First-principles data

We ran r2SCAN meta-GGA on Ni3 Ti1 Zn2 (space group P4/mmm, no. 123) and found that its absorption of a small sphere in water (400 to 700 nm) is 17 μm²/μm³ and its absorption of a small sphere in water (700 to 1350 nm) is 4.8 μm²/μm³.
We ran r2SCAN meta-GGA on Cd2 F6 Rb1 (space group P-31m, no. 162) and found that its absorption of a small sphere in water (400 to 700 nm) is 12 μm²/μm³ and its absorption of a small sphere in water (700 to 1350 nm) is 11 μm²/μm³.
When Ti8Mo2Rh (space group C2/m) is calculated with r2SCAN meta-GGA, the absorption of a small sphere in water (400 to 700 nm) is 12 μm²/μm³ and the absorption of a small sphere in water (700 to 1350 nm) is 4.0 μm²/μm³.
When Er1 Ge3 Ni1 (space group Cmmm, no. 65) is calculated with r2SCAN meta-GGA, the absorption of a small sphere in water (400 to 700 nm) is 14 μm²/μm³ and the absorption of a small sphere in water (700 to 1350 nm) is 4.2 μm²/μm³.
We ran r2SCAN meta-GGA on Ir2 Pd1 Zn3 Zr3 (space group P-62m, no. 189) and found that its absorption of a small sphere in water (400 to 700 nm) is 14 μm²/μm³ and its absorption of a small sphere in water (700 to 1350 nm) is 5.7 μm²/μm³.
We ran r2SCAN meta-GGA on Y2RuSn2 (space group Ibam) and found that its absorption of a small sphere in water (400 to 700 nm) is 16 μm²/μm³ and its absorption of a small sphere in water (700 to 1350 nm) is 6.5 μm²/μm³.
We ran r2SCAN meta-GGA on Cu1 F6 Sr1 (space group R-3m, no. 166) and found that its absorption of a small sphere in water (400 to 700 nm) is 16 μm²/μm³ and its absorption of a small sphere in water (700 to 1350 nm) is 5.1 μm²/μm³.
We ran r2SCAN meta-GGA on Hf4 N2 Pt1 (space group Cmcm, no. 63) and found that its absorption of a small sphere in water (400 to 700 nm) is 19 μm²/μm³ and its absorption of a small sphere in water (700 to 1350 nm) is 5.2 μm²/μm³.
When LaRuGa4 (space group Pmma) is calculated with r2SCAN meta-GGA, the absorption of a small sphere in water (400 to 700 nm) is 13 μm²/μm³ and the absorption of a small sphere in water (700 to 1350 nm) is 4.4 μm²/μm³.
We ran r2SCAN meta-GGA on Rh4 Sc3 Sn1 (space group R-3m, no. 166) and found that its absorption of a small sphere in water (400 to 700 nm) is 16 μm²/μm³ and its absorption of a small sphere in water (700 to 1350 nm) is 6.4 μm²/μm³.
When Bi1 Mg6 Zn1 (space group Amm2, no. 38) is calculated with r2SCAN meta-GGA, the absorption of a small sphere in water (400 to 700 nm) is 7.6 μm²/μm³ and the absorption of a small sphere in water (700 to 1350 nm) is 2.2 μm²/μm³.
We ran r2SCAN meta-GGA on ordered HfIn0.8Al0.2 (space group P4/mmm, no. 123) and found that its absorption of a small sphere in water (400 to 700 nm) is 14 μm²/μm³ and its absorption of a small sphere in water (700 to 1350 nm) is 6.9 μm²/μm³.
We ran r²SCAN+rVV10 on Ba1 Bi1 Pt2 Sb1 (space group P2_1/m, no. 11) and found that its absorption of a small sphere in water (400 to 700 nm) is 22 μm²/μm³ and its absorption of a small sphere in water (700 to 1350 nm) is 7.1 μm²/μm³.
We ran r2SCAN meta-GGA on Au6Zn2Ga (space group C2/m) and found that its absorption of a small sphere in water (400 to 700 nm) is 20 μm²/μm³ and its absorption of a small sphere in water (700 to 1350 nm) is 1.9 μm²/μm³.
We ran r2SCAN meta-GGA on B3 Ti1 V1 (space group Cmcm, no. 63) and found that its absorption of a small sphere in water (400 to 700 nm) is 13 μm²/μm³ and its absorption of a small sphere in water (700 to 1350 nm) is 4.6 μm²/μm³.
We ran r2SCAN meta-GGA on La21Mn8Sn7C12 (space group Fm-3m) and found that its absorption of a small sphere in water (400 to 700 nm) is 18 μm²/μm³ and its absorption of a small sphere in water (700 to 1350 nm) is 6.3 μm²/μm³.